DFT results

With r²SCAN+rVV10, we obtain for BiAl2Se4 (P4/nnc, tetragonal) a bulk/shear modulus ratio of 1.23, a vl of 3.27 km/s, a transverse sound velocity of 2.04 km/s, an average speed of sound of 2.25 km/s, a characteristic Debye temperature Θ of 223 K and a κL,min of 0.45 W/mK. Calculations on rhombohedral nickel trifluoride (R-3c, rhombohedral) with MACE-MPA-0 (machine-learned potential) yield a lowest optical-branch frequency at the BZ center (negative for an imaginary mode) of 105.1 cm⁻¹.